formula	method	remark	result
fcc Co(100)/tetragonal ZnP$_{2}$(001)	r2SCAN+rVV10	this method failed a lab check: work of separation	work of separation 2.15 J/m²
orthorhombic Sr$_{2}$Si(100)/hexagonal MoTe$_{2}$(0001)	r2SCAN+rVV10	-	work of separation 0.584 J/m²; shortest distance across 3.24 Å; interface dipole -1.89 eV
hexagonal YB$_{2}$(11$\bar{2}$0)/trigonal Sb$_{2}$Te(0001)	r2SCAN+rVV10	-	work of separation 1.31 J/m²; shortest distance across 2.23 Å; contact potential -1.19 eV
orthorhombic NiSi(001)/4H SiC(11$\bar{2}$0)	r2SCAN+rVV10	this method failed a lab check: work of separation	work of separation 3.15 J/m²
C-terminated W$_{2}$C(110) with a Cr(110) overlayer	r2SCAN+rVV10	-	work of separation 3.73 J/m²; work of adhesion (at most twice the metal's surface energy) 3.73 J/m²; spacing 1.50 Å
tetragonal ZnSnAs$_{2}$(110)/cubic Ge(110)	r2SCAN+rVV10	-	work of separation 2.02 J/m²; shortest distance across 2.40 Å; interface dipole -0.13 eV
cubic SrSe(100)/cubic ZrO$_{2}$(111)	r2SCAN+rVV10	-	work of separation 0.590 J/m²; shortest distance across 2.55 Å; interface dipole -0.671 eV
orthorhombic AgCu$_{2}$PS$_{4}$(110)/zircon-type ZrSiO$_{4}$(110)	r2SCAN+rVV10	-	work of separation 0.39 J/m²; shortest distance across 2.18 Å; interface dipole -0.47 eV